Calculated properties

Formula, Symmetry, Case, Theory, Remark, Substitution energy [eV]
Be4ReGa, F-43m, "Li substituting for Ga, 1 in 8", PBEsol, -, 0.66
CaGe2, P-3m1, "Na substituting for Ca, 1 in 9", LDA, doubtful, 1.10